We ran r2SCAN meta-GGA on orthorhombic SrMgAgGa2 in No. 44 and found that its Drude plasma frequency is 5.01 eV, its root-mean-square Fermi velocity is 7.17 ×10⁵ m/s, its ρ_0 × λ is 14.8 ×10⁻¹⁶ Ω m², its plasma frequency along the direction where it is lowest is 4.59 eV, its maximum Drude plasma frequency is 5.49 eV and its ρλ along the most favorable axis is 14.0 ×10⁻¹⁶ Ω m².

When nitrogen at the oxygen position in Aurivillius-phase Bi2W2O9 in No. 60 (Wyckoff position 8d at (0.09, 0.47, 0.99)) is calculated with HSE06 hybrid DFT, the (3+/2+) thermodynamic transition level above the valence band edge is 0.82 eV and the (3+/2+) thermodynamic transition level below the conduction band edge is 2.74 eV.

We ran dielectric-dependent PBE0 on B0.6Y0.4O0.91N0.39 deposited on 4H-SiC (remark: a learned potential made the glass) and found that its theoretical band gap of the dielectric is 5.611 eV.

When monoclinic In2HfS3 in No. 11 is calculated with HSE06 with spin–orbit coupling, the undoped Seebeck coefficient along the third-best conducting direction at 300 K is -169 μV K⁻¹, the undoped Seebeck coefficient along the third-best conducting direction at 600 K is -120 μV K⁻¹ and the undoped Seebeck coefficient along the third-best conducting direction at 900 K is -114 μV K⁻¹.